Calculated properties

Formula & Space group & Case & Theory & Remark & Result \\
\hline
zinc-blende GaAs & F-43m & Se on As's site next to a vacancy of Ga & HSE06 & another spin is within 0.1 eV & total spin moment for q = 0 2 Bohr magnetons \\
monoclinic HfO2 & P21/c & Lu on Hf's site next to Sc on Hf's site & HSE06 & - & total spin moment for q = 0 0 Bohr magnetons; total spin moment for q = -2 0 Bohr magnetons \\